Simulation summary

| Compound | Space group | Functional | D(E) averaged from about 0.2 eV below to about 0.2 eV above E_F [states/eV per atom] | Mean Fermi velocity ⟨v_F⟩ [10⁵ m/s] |
|---|---|---|---|---|
| cubic Ti₂MoPd | Fm-3m, no. 225 | DFT-LDA | 0.462 | 3.940 |